{"formula": "(11-20)-oriented ZrHgS2 surface", "sg": "R-3m, rhombohedral", "case": "5.4 Å film", "xc": "DFT-PBEsol", "CBM depth below vacuum [eV]": 4.6}
{"formula": "Zn3Mo2O9", "sg": "P2_1/m, monoclinic", "xc": "AMSET without the carriers' screening of phonons (r2SCAN's bands fitted to HSE06's, with spin-orbit coupling)", "fraction of electron scattering due to polar phonons in the pure crystal at 900 K [%]": 98, "best-to-worst-axis S²σ ratio at 900 K from AMSET, at the electron concentration that maximizes the best-axis S²σ": 3.6, "AMSET power factor at 900 K and optimal electron doping along the most favourable axis [μW/(cm K²)]": 0.6, "AMSET n-type conductivity at 900 K for n = 10¹⁹ cm⁻³ [S/cm]": 0.00, "AMSET carrier mobility at an n-type doping level of 10¹⁹ cm⁻³ and T = 900 K [cm2/V·s]": 0.0}
{"formula": "MgHfZnSn", "sg": "Pmmm, orthorhombic", "case": "119Sn Mössbauer spectrum", "xc": "DFT-r2SCAN", "Sn isomer shift δ (vs. CaSnO3 or SnO2) [mm/s]": 1.73, "Sn quadrupole splitting [mm/s]": -1.48, "tin electric field gradient (V_zz) [×10²¹ V/m²]": 17.2, "asymmetry parameter η of the Sn EFG tensor": 0.49}
{"formula": "Cs3B6H12S4Br", "sg": "P63mc", "case": "holes", "xc": "r2SCAN+SOC", "remark": "The holes are so heavy that they may hop rather than move in bands, which the calculation assumes", "Seebeck coefficient α for a doping density of 1e+18/cm³ at 600 K [uV/K]": 747, "Seebeck coefficient α for a doping density of 1e+19/cm³ at 600 K [uV/K]": 548, "Seebeck coefficient α for a doping density of 1e+20/cm³ at 600 K [uV/K]": 350, "Seebeck coefficient α for a doping density of 1e+21/cm³ at 600 K [uV/K]": 155}
{"formula": "YbRh6As4", "sg": "P-6m2", "xc": "DFT-r2SCAN", "incompressibility [GPa]": 190}
{"formula": "Ca2Ti3O8", "sg": "C2/m, monoclinic", "case": "Ti on the Ca site (TiCa), in the growth that favours it most", "xc": "r2SCAN with HSE06 band edges", "remark": "further charges may be stable", "formation energy at the VBM for charge state +3 [eV]": -7.59, "formation energy at the VBM for charge state +2 [eV]": -6.76, "formation energy at the VBM for charge state +1 [eV]": -3.15}
{"formula": "Ag2BeGeO4", "sg": "I-4, tetragonal", "case": "holes", "xc": "HSE06+SOC", "Seebeck coefficient α for a doping density of 1e+18/cm³ at 600 K [uV/K]": 844, "Seebeck coefficient α for a doping density of 1e+19/cm³ at 600 K [uV/K]": 646, "Seebeck coefficient α for a doping density of 1e+20/cm³ at 600 K [uV/K]": 448, "Seebeck coefficient α for a doping density of 1e+21/cm³ at 600 K [uV/K]": 250}
{"formula": "Rb2PoI6", "sg": "I4/m, tetragonal", "xc": "r2SCAN+rVV10", "mean Bader effective charge Q_B of Rb [e]": 0.86, "mean Bader effective charge Q_B of Po [e]": 1.16, "mean Bader effective charge Q_B of I [e]": -0.48}
{"formula": "w-boron nitride", "case": "native N interstitial (N_i)", "xc": "DFT-HSE06", "(0/+1) defect level above the top of the valence band [eV]": 1.24, "donor ionization energy (0/+1) [eV]": 5.29, "acceptor ionization energy (-1/0) [eV]": 2.84, "(-1/0) defect level below the bottom of the conduction band [eV]": 3.70}
{"formula": "CaSc3Zn4", "sg": "P4/mmm, tetragonal", "xc": "DFT-r2SCAN", "mean Bader effective charge Q_B of Ca [e]": 1.28, "mean Bader effective charge Q_B of Sc [e]": 1.43, "mean Bader effective charge Q_B of Zn [e]": -1.39}
{"formula": "C6H6N4O3Pb", "sg": "P2_1/c, monoclinic", "xc": "r2SCAN+rVV10", "electron band mass [m_e]": 6.90}
{"formula": "Bi2GeO5(100) [Cmc2_1] on BiGaO3(001) [Pcca]", "xc": "r2SCAN+rVV10 with HSE06 band edges", "valence band offset of Bi2GeO5 with respect to BiGaO3 [eV]": -1.21}
{"formula": "(1-11)-oriented TeSe5 surface", "sg": "P1, triclinic", "xc": "r2SCAN+rVV10", "surface energy per unit area [J/m^2]": 0.2}
{"formula": "C17H14ClN3O4", "sg": "C2/c, monoclinic", "xc": "r2SCAN+rVV10", "calculated lowest direct bandgap [eV]": 3.07}
{"formula": "Sr3LaBi3", "sg": "P2_13, cubic", "xc": "r2SCAN+rVV10", "average volume per atom [Å³ per atom]": 36}
{"formula": "SrRuSn3", "sg": "I4mm, tetragonal", "xc": "DFT-r2SCAN", "unscreened plasma energy of the conduction electrons [eV]": 3.66, "minimum unscreened plasma energy over polarizations [eV]": 3.55, "lowest plasmon frequency [eV]": 13.40, "localised surface plasmon Q factor (−ε_1/ε_2) for 633 nm light": 0.14, "solar absorptance at zero transmittance [%]": 44, "T_vis of a 10 nm film [%]": 30}